Computed values

| Compound | Symmetry | Functional | Result |
|---|---|---|---|
| Ba3NiRuSbO9 | P-3m1 | r2SCAN+U | distance to the next valence band of its spin 0.15 eV |
| tetragonal Rb2MnCl4 | I4/mmm | r2SCAN+U+rVV10 | distance to the next valence band of its spin 0.21 eV |
| trigonal NaCaCuF6 | P-31c | r2SCAN | distance to the next valence band of its spin 0.00 eV; distance to the valence top of the other spin 0.37 eV |
| monoclinic KAgCoCl5 | C2/c | r2SCAN+U+rVV10 | distance to the next valence band of its spin 0.00 eV |
| tetragonal Cs2NpI5Br | I4mm | r2SCAN+rVV10 | distance to the next valence band of its spin 0.00 eV |
| monoclinic C4H8MnN2O6 | C2/c | r2SCAN+U+rVV10 | distance to the next valence band of its spin 0.02 eV |
| tetragonal YbYV2O8 | I-4m2 | r2SCAN | distance to the next valence band of its spin 0.00 eV |
| LiIn2PuBr6 | R-3 | r2SCAN+rVV10 | distance to the next valence band of its spin 0.16 eV; distance to the valence top of the other spin 0.74 eV |
| tetragonal Ba4PuN5 | I4 | r2SCAN | distance to the next valence band of its spin 0.19 eV |
| trigonal HoCrTeO6 | P-31c | r2SCAN+U | distance to the next valence band of its spin 0.00 eV |
| BaDy2NiO5 | Immm | r2SCAN+U | distance to the next valence band of its spin 0.35 eV |
| rhombohedral Na2BiPuO6 | R3 | r2SCAN | distance to the next valence band of its spin 0.25 eV |
| orthorhombic Yb4Ge3O9F6 | Cmcm | r2SCAN | distance to the next valence band of its spin 0.00 eV; distance to the valence top of the other spin 0.18 eV |
| monoclinic TlCr3V2S8 | Cm | r2SCAN | distance to the next valence band of its spin 0.26 eV |
| orthorhombic SrV3O7 | Pmmn | r2SCAN+U | distance to the next valence band of its spin 0.08 eV |
| Li2TlReBr8 | P-1 | r2SCAN+rVV10 | distance to the next valence band of its spin 0.37 eV |
| CoRe2O8·4H2O | P-1 | r2SCAN+U+rVV10 | distance to the next valence band of its spin 0.07 eV; distance to the valence top of the other spin 0.37 eV |
| Ra2YWO6 | R-3m | r2SCAN+U | distance to the next valence band of its spin 2.38 eV |
| hexagonal LaGdH2I4 | P-6m2 | r2SCAN+rVV10 | distance to the next valence band of its spin 0.28 eV |
| monoclinic CuMgMn3O8 | Cm | r2SCAN+U | distance to the next valence band of its spin 0.55 eV |
| monoclinic PtAuTeO6 | C2/c | r2SCAN | distance to the next valence band of its spin 0.00 eV |
| monoclinic Ba3YMo2O9 | Cm | r2SCAN+U | distance to the next valence band of its spin 0.09 eV |
| trigonal LiMnVF6 | P321 | r2SCAN+U | distance to the next valence band of its spin 0.00 eV; distance to the valence top of the other spin 0.42 eV |
| trigonal LiTlReBr6 | P-31c | r2SCAN+rVV10 | distance to the next valence band of its spin 0.00 eV |